Calculated properties

Formula & Space group & Method & Result \\
\hline
stannite Cu2CdSnS4 & I-42m & GGA-PBEsol & unit-cell volume (Z = 2) 332.2 Å³ \\
PbHgS2 & P4/mmm & r2SCAN+SOC & unit-cell volume 94.21 Å³; number of formula units Z 1 \\
delta-WN & P-6m2 & HSE & unit-cell volume 20.07 Å³; number of formula units Z 1; volume per atom 10.03 Å³ \\
ordered Cd0.375Zn0.625Te & R3m & r²SCAN & unit-cell volume (hexagonal axes, 48 atoms) 1488 Å³ \\
HfSi2N4 & I-42d & PET-MAD-S 1.6 (machine-learned potential) & unit-cell volume (Z = 4) 291.7 Å³; volume per atom 10.42 Å³ \\
CaAs & P-62m & GGA-PBEsol & unit-cell volume 308.2 Å³; number of formula units Z 6 \\
SnGeSi4 & P-1 & MACE-MPA-0 (machine-learned potential) & unit-cell volume (12 atoms) 276.6 Å³; volume per atom 23.05 Å³ \\
HoCr2Mn4Sn6 & Cmm2 & GGA-PBE & unit-cell volume (26 atoms) 464.4 Å³; volume per atom 17.86 Å³ \\
C6H10INO2 & P-1 & PET-OMat-S+D3(BJ) (machine-learned potential) & unit-cell volume (Z = 2) 393.6 Å³; volume per atom 9.839 Å³ \\
AuIn2 & I4/mcm & MACE-MPA-0 (machine-learned potential) & unit-cell volume (12 atoms) 277.3 Å³ \\
Cr4Ti5GeO18 & P1 & HSEsol & unit-cell volume (Z = 1) 275.8 Å³ \\
Ti5CoSb2 & I4/mcm & r²SCAN & unit-cell volume (32 atoms) 553.9 Å³ \\